Simulation summary

r2SCAN+rVV10 with HSE06 band edges gives the R-3m MgCN<sub>2</sub>(01-12)/P6<sub>3</sub>/mmc WSe<sub>2</sub>(0001) interface a hole barrier from MgCN<sub>2</sub> into WSe<sub>2</sub> of -1.05 eV and an electron barrier from WSe<sub>2</sub> into MgCN<sub>2</sub> of 2.56 eV.
r2SCAN+rVV10 with HSE06 band edges predicts that the Pnma InSbS<sub>3</sub>(001)/P4<sub>2</sub>/mnm TiO<sub>2</sub>(100) interface has a hole barrier from InSbS<sub>3</sub> into TiO<sub>2</sub> of 1.52 eV and an electron barrier from TiO<sub>2</sub> into InSbS<sub>3</sub> of 0.294 eV.
r2SCAN+rVV10 with HSE06 band edges predicts that the Fm-3m CaS(100)/Cmc2<sub>1</sub> SrBi<sub>2</sub>Ta<sub>2</sub>O<sub>9</sub>(100) interface has a hole barrier from CaS into SrBi<sub>2</sub>Ta<sub>2</sub>O<sub>9</sub> of 1.53 eV and an electron barrier from SrBi<sub>2</sub>Ta<sub>2</sub>O<sub>9</sub> into CaS of 1.19 eV.
r2SCAN+rVV10 with HSE06 band edges predicts that the P-3m1 SnS<sub>2</sub>(0001)/P6<sub>3</sub>mc MgTe(10-10) interface has a hole barrier from SnS<sub>2</sub> into MgTe of -1.43 eV and an electron barrier from MgTe into SnS<sub>2</sub> of -2.26 eV.
r2SCAN+rVV10 predicts that the I-42d MgSiAs<sub>2</sub>(110)/I-42d AgInS<sub>2</sub>(110) interface (remark: this method missed its lab check) has a hole barrier from MgSiAs<sub>2</sub> into AgInS<sub>2</sub> of 0.24 eV and an electron barrier from AgInS<sub>2</sub> into MgSiAs<sub>2</sub> of 0.89 eV.
r2SCAN+rVV10 with dielectric-dependent hybrid r2SCAN band edges predicts that the I-42d MgGeAs<sub>2</sub>(101)/I-42d CuInSe<sub>2</sub>(101) interface, lattice match 2 (remark: this method missed its lab check) has a hole barrier from MgGeAs<sub>2</sub> into CuInSe<sub>2</sub> of 0.40 eV and an electron barrier from CuInSe<sub>2</sub> into MgGeAs<sub>2</sub> of 1.31 eV.
r2SCAN+rVV10 with HSE06 band edges predicts that the F-43m CuBr(110)/F-43m GaAs(110) interface has a hole barrier from CuBr into GaAs of -0.602 eV and an electron barrier from GaAs into CuBr of 0.279 eV. When the interface of GaAs with CuBr is measured, the valence band offset is 0.85 eV (in size, photoemission) and the conduction band offset is 0.74 eV (CuBr's edge is the higher, photoemission).
r2SCAN+rVV10 with HSE06 band edges predicts that the P4/nmm LaOF(100)/F-43m GaAs(110) interface has a hole barrier from LaOF into GaAs of -3.41 eV and an electron barrier from GaAs into LaOF of 1.67 eV.
r2SCAN+rVV10 with HSE06 band edges predicts that the Pm-3m RbAu(100)/P4/nmm LiOH(001) interface has a hole barrier from RbAu into LiOH of 4.88 eV and an electron barrier from LiOH into RbAu of -1.13 eV.
r2SCAN+rVV10 with HSE06 band edges predicts that the Ia-3 In<sub>2</sub>O<sub>3</sub>(110)/Cmcm CaPtO<sub>3</sub>(110) interface has a hole barrier from In<sub>2</sub>O<sub>3</sub> into CaPtO<sub>3</sub> of -1.39 eV and an electron barrier from CaPtO<sub>3</sub> into In<sub>2</sub>O<sub>3</sub> of -1.90 eV.
r2SCAN+rVV10 with HSE06 band edges predicts that the P-4m2 AlInAs<sub>2</sub>(112) [zincblende (110)]/P6<sub>3</sub>/mmc WSe<sub>2</sub>(0001) interface has a hole barrier from AlInAs<sub>2</sub> into WSe<sub>2</sub> of -0.12 eV and an electron barrier from WSe<sub>2</sub> into AlInAs<sub>2</sub> of -0.14 eV.
r2SCAN+rVV10 with HSE06 band edges predicts that I-42d AgAlTe2(110) on F-43m CdSe(110) (remark: not checked against measurements) has a hole barrier from AgAlTe<sub>2</sub> into CdSe of 0.70 eV and an electron barrier from CdSe into AgAlTe<sub>2</sub> of 1.27 eV.
r2SCAN+rVV10 with HSE06 band edges gives Fm-3m SrO(100) on R-3m CdCN2(01-12) a hole barrier from SrO into CdCN<sub>2</sub> of -0.298 eV and an electron barrier from CdCN<sub>2</sub> into SrO of 0.880 eV.
r2SCAN+rVV10 with HSE06 band edges predicts that the P-3m1 La<sub>2</sub>O<sub>3</sub>(0001)/Pnnm OsAs<sub>2</sub>(010) interface has a hole barrier from La<sub>2</sub>O<sub>3</sub> into OsAs<sub>2</sub> of -1.81 eV and an electron barrier from OsAs<sub>2</sub> into La<sub>2</sub>O<sub>3</sub> of 2.21 eV.
r2SCAN+rVV10 with HSE06 band edges gives the P-3m1 MgI<sub>2</sub>(0001)/R-3m RbErS<sub>2</sub>(0001) interface (remark: 4f levels left out) a hole barrier from MgI<sub>2</sub> into RbErS<sub>2</sub> of -3.90 eV and an electron barrier from RbErS<sub>2</sub> into MgI<sub>2</sub> of -2.92 eV.
r2SCAN+rVV10 with HSE06 band edges predicts that the C2/c BiVO<sub>4</sub>(010)/Fd-3m MgSc<sub>2</sub>S<sub>4</sub>(100) interface has a hole barrier from BiVO<sub>4</sub> into MgSc<sub>2</sub>S<sub>4</sub> of -1.38 eV and an electron barrier from MgSc<sub>2</sub>S<sub>4</sub> into BiVO<sub>4</sub> of -0.85 eV.